## LiGe2Br5 (Cm)
r2SCAN+rVV10 results
ρ_calc: 3.95 g/cc
formation energy with respect to competing phases: 38 meV atom⁻¹
cohesion energy: 2.95 eV atom⁻¹

## Ni2Se (Cmcm)
hybrid DFT (HSE06) results
largest sphere-integrated Ni moment magnitude: 1.06 Bohr magnetons

## KErSnCl6 (P312)
r2SCAN+rVV10 shifted to the HSE06 gap results
refractive index in the long-wavelength limit: 1.81
electronic contribution to the dielectric constant: 3.26
optical constant n at 589 nm: 1.85
static electronic birefringence: 0.061
birefringence (λ = 589 nm): 0.070
V_d: 23

## Pt2AgAu4 (P1)
DFT (r2SCAN) results
5d-projected local density of states at the Fermi level per eV per platinum atom: 0.60
4d-projected local density of states at the Fermi level per eV per silver atom: 0.054
5d-projected local density of states at the Fermi level per eV per gold atom: 0.094

## Fe2CoNi (P4/mmm), double counting: fixed, bands: pbesol, kelvin: 600
PBEsol+DMFT at 600 K with a fixed double counting results
smaller of the magnetic-ion shares of the valence and conduction band edge states in DMFT, taken as 0 when no gap exists or a wide band sets it: 0.00 %
mean persistent Fe moment (DMFT): 2.43 Bohr magnetons

## Mn3(AsO4)2 (P21/c)
r2SCAN+U results
Curie–Weiss temperature: -38 K

## Ba2Sr2Mn2TaSbO11F (I4_1)
DFT (r2SCAN) results
largest altermagnetic splitting between spin-up and spin-down bands: 0.58 eV
mean altermagnetic spin-splitting energy ⟨ΔE⟩: 0.114 eV
stabilization energy of the best altermagnetic state over the best non-altermagnetic state: 3.9 meV per magnetic atom

## amorphous SiO2-GeO2-ZrO2 (25 mol% GeO2 and 12 mol% ZrO2, balance SiO2)
r2SCAN+rVV10 results
remark: a learned potential made the glass; the cells have voids
ion-clamped dielectric constant: 2.46
ε_s: 5.43

## ScTaN2O (P4mm), at 10 GPa
DFT (PBEsol) results
elastic stiffness constant C11: 310.7 GPa
elastic stiffness constant C12: 108.9 GPa
elastic stiffness constant C13: 136.2 GPa
elastic stiffness constant C33: 177.3 GPa
elastic stiffness constant C44: -34.44 GPa

## NaGdSe2 (R-3m), -1.6% biaxial strain in the (0001) plane
PBEsol0 results
maximum local spin moment: 7.028 Bohr magnetons
strain energy: 4.276 meV atom⁻¹
average in-plane stress (tensile positive): -1.712 GPa

## Ba3P3O10Cl (Pca2_1)
DFT (r2SCAN) results
conduction-band effective mass: 0.51 m0

## Cd2TeS (R3m)
r2SCAN + SOC results
remark: The undoped crystal's own electrons and holes change the coefficient by 10 μV/K or more up to 10¹⁹ per cm³ at 600 K and up to 10¹⁹ at 900 K, and the second set's often at heavier doping and lower temperature too. Those values, of which some even have their sign reversed, hang on the gap, and on giving electrons and holes the same relaxation time. r2SCAN usually makes a gap too narrow. HSE06 gives these bands a gap of 0.59 eV
undoped electrical conductivity over relaxation time along the a axis at 300 K: 0.016 ×10¹⁸ per Ω m s
undoped electrical conductivity over relaxation time along the a axis at 600 K: 0.33 ×10¹⁸ per Ω m s
undoped electrical conductivity over relaxation time along the a axis at 900 K: 1.1 ×10¹⁸ per Ω m s
σ_c/τ (undoped, 300 K): 0.0088 ×10¹⁸ per Ω m s
σ_c/τ (undoped, 600 K): 0.21 ×10¹⁸ per Ω m s
σ_c/τ (undoped, 900 K): 0.74 ×10¹⁸ per Ω m s